DFT results

Mg4CuGa [C2/c] was studied in DFT-r2SCAN, where its states at the Fermi level per eV per atom of its element (Cu 3d) equals 0.061, its states at the Fermi level per eV per atom of its element (Ga 4s) equals 0.071 and its states at the Fermi level per eV per atom of its element (Ga 4p) equals 0.56.
VInSn4 [P4/mcc] was studied in DFT-r2SCAN (remark: metallic, and in good metals electrons carry most of the heat), where its bulk over shear modulus equals 2.03, its longitudinal sound speed equals 3.30 km/s, its transverse sound speed equals 1.80 km/s, its mean sound speed equals 2.00 km/s, its Debye temperature equals 206 K and its minimum lattice thermal conductivity equals 0.46 W/(m K).
a film of Tb on AlP(110) was studied in DFT-r2SCAN, where its interface energy equals -1.88 J/m².
Within DFT-r2SCAN, YAu2ZnGa2 [P-3m1] is found to have a bulk modulus of 101 GPa.